Simulation summary

When OsDy2B6 [Pbam, no. 55] is calculated with DFT-r2SCAN (remark: 4f levels left out), the ΔE_hull is 0.0 meV atom⁻¹, the N(EF) is 0.07 per eV per atom, the unrenormalised electronic heat capacity coefficient is 1.44 mJ/(mol K²), the theoretical density is 10.03 g/cm3 and the SOC-corrected formation energy is -0.731 eV atom⁻¹.
When AlAuAg14 [Amm2, no. 38] is calculated with DFT-r2SCAN, the ΔE_hull is 26 meV atom⁻¹, the E_coh is 2.98 eV atom⁻¹, the N(EF) is 0.25 per eV per atom, the unrenormalised electronic heat capacity coefficient is 9.3 mJ/(mol K²), the theoretical density is 10.5 g/cm3 and the SOC-corrected formation energy is -0.028 eV atom⁻¹.
We ran PBEsol+DMFT on InCo2Zn [P4/mmm, no. 123] and found that its Sommerfeld coefficient is 8.876 mJ/(mol K²).
We ran PBEsol+DMFT on TiWSiGe3 (100) [C2, no. 5] (film thickness 10.5 Å) and found that its Sommerfeld coefficient is 8.058 mJ/(mol K²).
When Zn5PtSc6 [Cmmm, no. 65] is calculated with DFT-r2SCAN, the ΔE_hull is 0.0 meV atom⁻¹, the E_coh is 3.68 eV atom⁻¹, the N(EF) is 0.63 per eV per atom, the unrenormalised electronic heat capacity coefficient is 17.9 mJ/(mol K²), the theoretical density is 6.00 g/cm3 and the SOC-corrected formation energy is -0.578 eV atom⁻¹.
We ran PET-OMAD-S (machine-learned potential) on Sr2STe [R-3m] and found that its lowest ω_opt(Γ) (< 0 if imaginary) is 98.54 cm⁻¹, its average linear thermal expansion coefficient at 300 K is 12.17 ×10⁻⁶ K⁻¹, its linear thermal expansion coefficient perpendicular to the c axis at 300 K is 10.86 ×10⁻⁶ K⁻¹, its CTE ∥ c at 300 K is 14.79 ×10⁻⁶ K⁻¹, its thermodynamic Grüneisen parameter γth at 300 K is 1.257 and its Cp(300 K) is 97.80 J/(mol K).
We ran r2SCAN+rVV10 on Bi4Zn2Ba3 [C2/m, no. 12] and found that its ΔE_hull is 78 meV atom⁻¹, its E_coh is 2.97 eV atom⁻¹, its N(EF) is 0.44 per eV per atom, its unrenormalised electronic heat capacity coefficient is 9.27 mJ/(mol K²), its theoretical density is 7.52 g/cm3 and its SOC-corrected formation energy is -0.725 eV atom⁻¹.
We ran PBEsol, harmonic on Nb3HfC4 [Pm-3m, no. 221] and found that its ratio of upper to lower edge frequency of the lowest phonon band gap (PBEsol, 1 if no gap) is 2.11, its ZPE (PBEsol) is 71.0 meV atom⁻¹, its vibrational entropy at 298 K (PBEsol) is 144.0 J/(mol K) and its PBEsol harmonic phonon heat capacity per unit volume at 298 K is 2.708 MJ/(m³·K).